First-principles data

formula  symmetry  system  theory  input bandgap (HSE06+SOC) [eV]
ZnWO4  P2/c  -  r²SCAN's bands fitted to HSE06's (with spin-orbit coupling)  4.52
orthorhombic Mg4 S1 Se2 Te1  No. 31  temperature: 600, bands: hse06, carriers: holes, doping: 19  r²SCAN's bands fitted to HSE06's (with spin-orbit coupling)  3.46
cubic Fe1 Nb1 Sb1  No. 216  -  r²SCAN's bands fitted to HSE06's (with spin-orbit coupling)  1.25
tetragonal Mg1 Rb2 Si1 Te4  No. 121  -  r²SCAN's bands fitted to HSE06's (with spin-orbit coupling)  1.97
hexagonal I2 Pb1  No. 194  temperature: 600, bands: hse06, carriers: holes, doping: 19  r²SCAN's bands fitted to HSE06's (with spin-orbit coupling)  2.01
orthorhombic As3 In5 S3  No. 25  -  r²SCAN's bands fitted to HSE06's (with spin-orbit coupling)  0.98
CaLa2CeN4  C2/m  temperature: 600, bands: hse06, carriers: electrons, doping: 19  r²SCAN's bands fitted to HSE06's (with spin-orbit coupling)  1.56
CuGa3As2Te2  P-4m2  -  r²SCAN's bands fitted to HSE06's (with spin-orbit coupling)  0.80
PbCu2O2  C2/c  temperature: 600, bands: hse06, carriers: holes, doping: 19  r²SCAN's bands fitted to HSE06's (with spin-orbit coupling)  1.57
triclinic As4 Cd3 Cu2 O16  No. 1  -  r²SCAN's bands fitted to HSE06's (with spin-orbit coupling)  2.09
orthorhombic Cu1 Ga1 S1 Te1  No. 24  temperature: 600, bands: hse06, carriers: holes, doping: 19  r²SCAN's bands fitted to HSE06's (with spin-orbit coupling)  1.22
triclinic Rh5 S8 Tl1  No. 2  temperature: 600, bands: hse06, carriers: holes, doping: 19  r²SCAN's bands fitted to HSE06's (with spin-orbit coupling)  1.22
orthorhombic Ga2 In1 N3  No. 36  -  r²SCAN's bands fitted to HSE06's (with spin-orbit coupling)  2.16
orthorhombic Al1 As4 Na1  No. 62  temperature: 600, bands: hse06, carriers: electrons, doping: 19  r²SCAN's bands fitted to HSE06's (with spin-orbit coupling)  0.77